DFT results

Crystal, Space group, Theory, r2SCAN Reuss-averaged bulk modulus at 300 K [GPa]
Y3CuTe5, No. 63, "r2SCAN, Reuss's bound at 300 K", 29.9